Computed values

crystal; symmetry; system; functional; volume per atom [A^3/atom]
Y2AuPd3; P4mm; -; r2SCAN; 19.5
KTa8C8; I4/mmm, tetragonal; -; r2SCAN; 12.6
Cu5Au5Sn2; P2; at 2.5 GPa; PBEsol; 15.2
Sc2Ti3Si4; Pnma, orthorhombic; -; r2SCAN; 16.5
Ca2RuAl3; P6_3/mmc, hexagonal; -; r2SCAN; 19.8
La2CuAg3Sn4; P-4m2, tetragonal; -; r2SCAN; 24.0
MgZn2S3; I-4m2, tetragonal; pressure: 3 GPa; PBEsol; 19.5
Ti3Mo4; I4/mmm; at 2.5 GPa; PET-OMat-S (machine-learned potential); 15.9
Y8C5; C2/m, monoclinic; -; r2SCAN; 20.9
Rb2PbSnBr6; P2_1/c, monoclinic; -; r²SCAN+rVV10; 36.2
FrLa3F10; Fm-3m, cubic; -; r2SCAN; 17.2
Ni6CuAgIn4; I4/mmm, tetragonal; -; BEEF-vdW; 15.0
NiRh3Pt4; I4/mmm; -; r2SCAN; 14.3
Ga4Te3Se; P3m1; -; optPBE-vdW; 30.9
BaYCu2Ge2; P-3m1, trigonal; -; r2SCAN; 22.2
VHfCN; P4/nmm, tetragonal; -; BEEF-vdW; 10.7
La2Ga2Sn; P4/mbm, tetragonal; -; r2SCAN; 26.4
C26H22Bi2Br6S4; P-1, triclinic; -; r²SCAN+rVV10; 13.6
Ca2BiSb2; Immm, orthorhombic; -; BEEF-vdW; 31.7
SrMgIn3; I-4m2, tetragonal; -; r2SCAN; 27.9
LuNbCo4; F-43m, cubic; -; r2SCAN; 13.1
K3CaV2O8; C2/m; -; r2SCAN; 16.0
ordered Sc0.5Al0.5N; P4/nmm, tetragonal; -; SOGGA; 9.9
Sr2Ru4Si3Ge; Amm2; at 5 GPa; r2SCAN; 17.6